Simulation summary

compound  space group  case  theory  remark  result  measured
ScInAlN3  P3m1  uniaxial strain ∥ [0001]: +3%  WC  -  calculated E_gap 1.42 eV  -
B1 NaCl  -  -  r²SCAN+rVV10  -  net magnetic moment μ 0.00 Bohr magnetons per atom  -
AlWCN  P3m1  neutral C vacancy, 36-atom cell  GGA-PBE  -  average outward displacement of the defect's nearest neighbors -0.160 Å; maximum host-atom displacement 0.208 Å  -
CaBr2  P-3m1  -  r²SCAN+rVV10  -  D_calc 3.44 g/cc; cohesive energy 4.02 eV atom⁻¹  CaBr2 (Pnnm): density 3.38 g/cm³ (298 K), cohesive energy 259.9 kcal/mol
Mn3Ni4Al  P4/mmm  -  r2SCAN meta-GGA  -  maximum local magnetic moment 3.78 μ_B; μ_0M 1.71 T; abs(P(E_F)) 21 %; energy advantage of parallel spin alignment over the best alternative arrangement 44 meV per magnetic atom  -
gamma-TiAl  P4/mmm  (0 0 1) surface plane  GGA-PBE  -  surface energy σ 2.14 J/m²  -
layered LiCrO2  R-3m  -  r²SCAN+U  -  formation energy from the elements -2.41 eV atom⁻¹  -
ordered Sc0.5Al0.5N  P3m1  -  PET-OMat-S (machine-learned potential)  -  orientation-averaged phonon thermal conductivity at 300 K 50.64 W/m·K; κ_lat ⊥ c at 300 K 60.68 W/m·K; phonon thermal conductivity along the c-axis at 300 K 30.57 W/m·K; mean phonon thermal conductivity κ_ph at 300 K, excluding phonon-isotope scattering 50.67 W/m·K  -
TlI5  P-1  -  r²SCAN+rVV10  -  wavenumber of the lowest optical phonon at the Γ point -34 cm⁻¹; highest Γ-point phonon frequency including LO–TO splitting 171 cm⁻¹  -
LiSi2P3  Imm2  -  r2SCAN meta-GGA  -  cell volume per atom 19.0 A^3/atom  -
Ba2ZrO3F2  I-4m2  -  r²SCAN+rVV10  -  lowest optic-mode frequency ω_opt,min 81 cm⁻¹; highest Γ-point phonon frequency including LO–TO splitting 703 cm⁻¹  -
PbCdTe2  R-3m  (11-20) surface plane, 6.6 Å thin film  GGA-PBEsol  -  surface energy σ 0.44 J/m²  -
Ca5Ga2N4  Cmce  -  r²SCAN, from the optical spectrum  -  free-carrier plasma energy 2.13 eV  -
ordered Sb2Se1.5S1.5  Pmn2_1  2D sheet, number of layers: 2  PBE+D3(BJ)  -  cleavage energy E_cl 0.51 J/m²  -
GdF3  P6_3/m  -  r2SCAN meta-GGA  -  mean linear thermal expansion coefficient at 300 K within the full quasi-harmonic approximation (r2SCAN) 13.3 10⁻⁶/K; proportion of the positive part of the thermal expansion coefficient α at 300 K cancelled by phonons with Grüneisen parameter γ < 0, from the r2SCAN functional 0.0 %  -
B2 AlIr  Pm-3m  -  LAK  -  cell volume per atom 13.5 A^3/atom  -
CuF  F-43m  -  r²SCAN+rVV10  -  formation energy from the elements -0.92 eV atom⁻¹  -
fluorite-type CoSi2  Fm-3m  +0.75% uniaxial strain along [001]  PET-MAD-S 1.6 (machine-learned potential)  -  minimum optical phonon frequency ω_min at the Γ point (imaginary modes negative) 296.3 cm⁻¹  -
SbAsO4  P2_1/m  -  r2SCAN meta-GGA  -  D_calc 4.72 g/cc; formation energy with respect to competing phases 22 meV/atom; cohesive energy 4.13 eV atom⁻¹  -
CdZn2Se3  Imm2  (0 1 0) surface plane, 18.7 Å thin film  PBE0@PBE  -  surface electron affinity (EA) 4.02 eV  -
Sm2ThAlC  P4/mmm  -  PET-OMat, Reuss's bound at 300 K, on a structure that the potential relaxed and DFT didn't  -  MLIP-predicted bulk modulus (Reuss average) at 300 K 73.3 GPa  -
CsCl-type CsH  Pm-3m  carriers: holes  a thermal average over PBEsol's bands (fitted to HSE06's)  -  conductivity effective mass of holes from the HSE06 band structure 0.554 m_0  -
InAlS3  P6_1  -  r²SCAN+rVV10  -  cell volume per atom 23.2 A^3/atom  -
Ba2Bi2O5  Pbam  -  r²SCAN, of the electrons alone, at long wavelengths  -  real part of the refractive index 2.500; birefringence 0.058  -
AcOF  R-3m  -  r²SCAN+rVV10  -  net magnetic moment μ 0.00 Bohr magnetons per atom  -
NbBeAlH8  P-42m  -  r2SCAN meta-GGA  -  maximum local magnetic moment 0.47 μ_B; μ_0M 0.00 T; abs(P(E_F)) 0.0 %; energy advantage of parallel spin alignment over the best alternative arrangement -81 meV per magnetic atom  -
MnGaSb2O6  P-1  -  r²SCAN+rVV10  -  rigidity modulus 27 GPa; Young's modulus 66 GPa  -
chalcopyrite GaP0.5As0.5  I-42d  (1 1 0) surface plane, 13.7 Å thin film  PBE+D3  -  calculated E_gap 0.84 eV  bulk GaP0.5As0.5 (alloy, F-43m): band gap 2.05 eV
PbHg2F6  Immm  -  r2SCAN meta-GGA  -  cell volume per atom 15.1 A^3/atom  -
Ba2Mo3N7  P-42_1m  -  r2SCAN meta-GGA  the magnetic order is undecided  maximum local magnetic moment 0.25 μ_B; μ_0M 0.05 T; abs(P(E_F)) 80 %  -
K2NiF5  P4/mmm  -  r²SCAN+U  -  D_calc 3.00 g/cc; formation energy with respect to competing phases 1 meV/atom  -
TiNbMo2  Fm-3m  -  GGA-PBE  -  ⟨v_F⟩ 5.108 10⁵ m/s  -